{"formula": "a-O-In-Ga-Zn (14.3 at.% In, 14.3 at.% Ga and 14.3 at.% Zn, balance O)", "case": "As_In, site average", "xc": "hybrid DFT (HSE06)", "remark": "this method missed its lab check; a learned potential made the glass", "+1 → +2 charge transition level above the valence band top, atoms fixed in the relaxed structure of charge state +1 [eV]": 0.57, "vertical charge transition level below the CBM, charge +1 to +2 [eV]": 2.12, "0 → +1 charge transition level above the valence band top, atoms fixed in the relaxed structure of charge state 0 [eV]": 0.30, "vertical charge transition level below the CBM, charge 0 to +1 [eV]": 2.42}